According to WC, zincblende ZnO has a conventional cell volume (Z = 4) of 94.05 Å³.

At the r2SCAN+rVV10 level, CoInIrS4 [P2/c, No. 13] shows a cell volume V of 562.8 Å³ and a number of atoms in the cell of 28.

According to r2SCAN meta-GGA, PdCu4Ag [F-43m, No. 216] has a unit-cell volume of 314.7 Å³ and a number of atoms in the cell of 24.

At the r2SCAN meta-GGA level, KCa2InBr6 [R3] shows a volume of the conventional unit cell (hexagonal axes, 30 atoms) of 1049 Å³.

At the r2SCAN meta-GGA level, Na2TcPb [P-6m2, No. 187] shows a cell volume V (Z = 20) of 2009 Å³.

At the EAM (force field) level, Fe6CoNi [P4/mmm] shows a unit cell volume (Z = 1) of 92.78 Å³.

At the r2SCAN meta-GGA level, Mn3Pt12Zn [P4/mmm, No. 123] shows a volume of the unit cell (16 atoms) of 238.2 Å³ and a volume per atom of 14.89 Å³.

At the r2SCAN meta-GGA level, PdAuZn5 [P4/mmm, No. 123] shows a unit cell volume (7 atoms) of 110.6 Å³.

According to r2SCAN meta-GGA, Mn2Co4GaSb [P4/mmm, No. 123] has a unit cell volume of 98.56 Å³ and a number of formula units Z of 1.

At the r2SCAN meta-GGA level, MnMoCo2 [P4/mmm, No. 123] (remark: doubtful) shows a unit cell volume (Z = 1) of 49.66 Å³.

According to SCAN, NiSn2 [Fm-3m] has a unit-cell volume of 238.2 Å³, a number of formula units Z of 4 and a volume per atom of 19.85 Å³.

According to r2SCAN+rVV10, La4GaTe3 [P2/c, No. 13] has a conventional cell volume (Z = 2) of 534.7 Å³ and a volume per atom of 33.42 Å³.

At the GGA-PBEsol level, SrCaAuGa [R3m, No. 160] shows a unit cell volume (hexagonal axes, 12 atoms) of 375.0 Å³ and a volume per atom of 31.25 Å³.

According to optB86b-vdW, Li2Cu2TiS4 [I-42m, No. 121] has a unit-cell volume (18 atoms) of 337.8 Å³.

At the HSE06 hybrid DFT level, SrThO2Te [Cmcm, No. 63] shows a unit cell volume (Z = 4) of 441.4 Å³ and a volume per atom of 22.07 Å³.

According to r2SCAN meta-GGA, Y2IrCu2 [C2/m, No. 12] has a conventional cell volume of 395.4 Å³, a number of formula units Z of 4 and a volume per atom of 19.77 Å³.

According to r2SCAN meta-GGA, Ge2As2S7 [Pc] has a volume of the conventional unit cell of 664.6 Å³ and a number of atoms in the cell of 22.

According to PBE+D3(BJ), SnPtS2Se2 [C2/m, No. 12] has a unit cell volume (12 atoms) of 254.8 Å³.

At the r2SCAN+rVV10 level, ordered MgSn0.5Ge0.5P2 [I-4, No. 82] shows a volume of the unit cell of 372.8 Å³, a number of atoms in the cell of 16 and a volume per atom of 23.30 Å³.

According to r2SCAN meta-GGA, Y4CTeSe2 [P2/m, No. 10] has a volume of the conventional unit cell (8 atoms) of 189.6 Å³.

According to HSE06 hybrid DFT, LiPbIrH6 [F-43m, No. 216] has a unit cell volume (Z = 4) of 388.3 Å³.

At the r2SCAN+rVV10 level, La5Ag2N2 [Ima2] shows a unit-cell volume (Z = 4) of 975.2 Å³.

At the DFT-LDA level, Sc3InN4 [Cmmm, No. 65] shows a unit-cell volume of 179.3 Å³ and a number of formula units Z of 2.

According to PET-OMat-S (machine-learned potential), CoPdHf3Si4 [Cm] has a conventional cell volume (18 atoms) of 283.6 Å³ and a volume per atom of 15.76 Å³.

According to r2SCAN+rVV10, YTaF8 [C2/c, No. 15] has a conventional cell volume of 596.4 Å³ and a number of formula units Z of 4.

According to r2SCAN meta-GGA, Zn2AlAsO6 [R3, No. 146] has a unit-cell volume (hexagonal axes, Z = 3) of 288.9 Å³ and a volume per atom of 9.630 Å³.

According to r2SCAN meta-GGA, CaC2-type YC2 has a unit cell volume (6 atoms) of 83.52 Å³.

At the r2SCAN meta-GGA level, LuCuMo2O8 [I-4, No. 82] shows a conventional cell volume (24 atoms) of 279.8 Å³.

According to PET-OMat-S (machine-learned potential), Nb4Mn4Ru4Al3Ga [P-43m] has a volume of the unit cell of 228.7 Å³ and a number of atoms in the cell of 16.

At the r2SCAN meta-GGA level, Pd2PtSn [P4/mmm] shows a unit cell volume (4 atoms) of 64.40 Å³.

According to HSE06 hybrid DFT, In3Al2SbSe6 [C2/m] has a unit cell volume (24 atoms) of 601.4 Å³.

At the PBEsol+D3(BJ) level, InAlGaN3 [Cm, No. 8] shows a unit cell volume of 294.4 Å³ and a number of atoms in the cell of 24.